Simulation summary

Calculations on Zr4Co4Ge7 (space group I4/mmm) with DFT (r2SCAN) yield a unit-cell volume of 908.4 Å³ and a number of atoms in the cell of 60.
Calculations on Ag7Al (space group Fmmm, no. 69) with hybrid DFT (HSE06) yield a cell volume V of 555.0 Å³, a number of formula units Z of 4 and a volume per atom of 17.34 Å³.
With DFT (r2SCAN), we obtain for ScZrRuPt (space group I-4m2, no. 119) a volume of the conventional unit cell of 139.8 Å³, a number of atoms in the cell of 8 and a volume per atom of 17.47 Å³.
With DFT (r2SCAN), we obtain for Gd3Al4SiO11N (space group F222, no. 22) a unit-cell volume (Z = 16) of 3530 Å³.
With hybrid DFT (HSE06), we obtain for SrCuPdAlS4 (space group I-4, no. 82) a unit cell volume (Z = 2) of 319.2 Å³.
Calculations on HfMoSi (space group Pnma, no. 62) with DFT (PBEsol) yield a volume of the conventional unit cell of 194.0 Å³ and a number of atoms in the cell of 12.
Calculations on Mn3Ga (space group Pm-3n, no. 223) with revPBE (remark: doubtful) yield a volume of the unit cell (Z = 2) of 94.85 Å³.
With DFT (r2SCAN), we obtain for LaAuGe2 (space group Cmcm, no. 63) a unit cell volume (16 atoms) of 356.6 Å³.
Calculations on NbMoAs2 (space group P-6m2) with AM05 yield a unit cell volume (Z = 1) of 65.77 Å³ and a volume per atom of 16.44 Å³.
With rev-vdW-DF2, we obtain for HS (space group F-43m, no. 216) a volume of the conventional unit cell (Z = 4) of 84.99 Å³.
With PBE+U, we obtain for AgNiGaF6 (space group P-31c) a cell volume (Z = 2) of 227.7 Å³.
Calculations on TiTaSi4 (space group P21/m) with PET-OMAD-S (machine-learned potential) yield a unit-cell volume of 170.9 Å³ and a number of atoms in the cell of 12.
With DFT (r2SCAN), we obtain for LuRh2In (space group Fm-3m, no. 225) a cell volume (Z = 4) of 277.0 Å³ and a volume per atom of 17.31 Å³.
With DFT (PBEsol), we obtain for VCrIr3Mn3 (space group P-6m2, no. 187) a unit-cell volume (Z = 1) of 98.11 Å³ and a volume per atom of 12.26 Å³.
With OFR2, we obtain for Ta2V3Mo (space group R-3m, no. 166) a conventional cell volume (hexagonal axes) of 274.4 Å³ and a number of atoms in the cell of 18.
With r2SCAN-L, we obtain for NaRhSe2 (space group R-3m, no. 166) a unit-cell volume (hexagonal axes) of 244.9 Å³, a number of formula units Z of 3 and a volume per atom of 20.41 Å³.